Simulation summary

crystal  space group  case  theory  HSE06 rms displacement of Np along one axis at 0 K [Å]  HSE06 rms displacement of Np along one axis at 298 K [Å]
Li5NpO6  C2/m  element: Np  harmonic phonons in HSE06 (as a correction to r2SCAN's)  0.026  0.063